DFT results

r²SCAN run on LiCo3Ga4 in Im-3m finished: crystallographic density Dx = 8.04 g/cc, decomposition energy (negative if stable) = 60 meV/atom, cohesion energy = 3.57 eV/atom, density of states at the Fermi energy = 0.35 per eV per atom